Ba2HoTaO6 (I4/m) by r2SCAN -> highest polar longitudinal frequency 690 cm-1
orthorhombic Sr2GeO4 (Ama2) by RS-DDH -> computed smallest direct gap 6.214 eV
tetragonal SnRh2SrP (P4/nmm) by r2SCAN -> mean Bader basin volume (Sr) 17.0 Å³, mean Bader basin volume (Rh) 20.0 Å³, mean Bader basin volume (Sn) 20.9 Å³, mean Bader basin volume (P) 17.3 Å³
trigonal V5Rb3O14 (P31m) by r2SCAN -> electron mass (in the ab plane) 1.4 m_e
monoclinic BiLuO4 (P21/c) by r²SCAN+D3(BJ) -> lowest optical phonon at the zone centre (negative if imaginary) 54.25 cm⁻¹
(001)-oriented tetragonal In6Ir4Sr surface (I-42m), 15.0 Å film by MS0 -> work function 4.15 eV
orthorhombic HgSn2PbTe4 (Pmmm) by r2SCAN -> lattice constant a 4.480 Å, lattice constant b 6.379 Å, lattice constant c 8.914 Å
tetragonal Bi2NdO4I (P4/mmm), Zr_Nd center by HSE06 (remark: further charges may be stable; 4f levels left out) -> transition level above valence band (+1/0) 2.04 eV, transition level below conduction band (+1/0) 0.00 eV
triclinic AuNpP2O8 (P-1) by r2SCAN -> energy above hull 84 meV/atom, cohesive energy 5.39 eV/atom, density 4.97 g/cm³, formation energy with spin-orbit coupling -2.297 eV/atom
Sr3Ga3Ge2NbO14 (P321) by r2SCAN -> computed band gap 4.05 eV
tetragonal AlPd9Hf2 (P4/mmm) by r2SCAN -> states at the Fermi level per eV per atom of its element (Hf 5d) 0.29, states at the Fermi level per eV per atom of its element (Pd 4d) 0.12, states at the Fermi level per eV per atom of its element (Al 3p) 0.13
CaC2-type LaC2 by r2SCAN -> resistivity rise at 300 K 0.39 % per K, resistivity at 77 K 2.3 μΩ cm, resistivity of 8nm wire along best of three axes at 300 K 21 μΩ cm, current weighted mean free path at 300 K 8.4 nm, Drude lifetime at 300 K 9.2 fs, electronic thermal conductivity by Wiedemann Franz at 300 K 45 W/(m K)
tetragonal ZnZr2Si2As2 (P-4m2), spin-orbit: if heavy by r2SCAN -> phonon-limited resistivity at 300 K along the best direction in r2SCAN, with any correction for spin-orbit coupling 16.11 μΩ cm, ratio of the highest to the lowest resistivity by direction in r2SCAN, with any correction for spin-orbit coupling 5.08, phonon-limited resistivity at 77 K by Ziman's formula in r2SCAN, with any correction for spin-orbit coupling 2.05 μΩ cm, rise of the phonon-limited resistivity with temperature at 300 K in r2SCAN, with any correction for spin-orbit coupling 0.403 % per K, Drude lifetime of the electrons at 300 K in r2SCAN, with any correction for spin-orbit coupling 21.2 fs, plasma energy in r2SCAN, with any correction for spin-orbit coupling 3.23 eV
cubic NiMgAg2F6 (Fm-3m) by r²SCAN+U -> energy above hull 24 meV/atom, density 5.64 g/cm³
orthorhombic AlCo3La3 (Cmcm) by r2SCAN -> mean Bader basin volume (La) 24.8 Å³, mean Bader basin volume (Co) 20.9 Å³, mean Bader basin volume (Al) 17.2 Å³
tetragonal Zn2Ca3Ba (P4mm) by HSE06 -> bulk modulus 20 GPa